Simulation summary

Q: What does DFT-r2SCAN give for the (100) facet of Ti$_{5}$Si$_{2}$P$_{2}$ (space group Cmce, orthorhombic) (terminated by P over 2 Ti)?
A: The isotropic surface stress f (tensile positive) is 2.4 N/m.